DFT results

Formula, Symmetry, System, Theory, Specific surface energy [J m⁻²]
AgCu2AsTe4, I-4, (100) surface, r²SCAN+rVV10, 0.37
ScRuGe, P-62m, "(10-10) surface, ending in Sc over Ge", r2SCAN meta-GGA, 2.14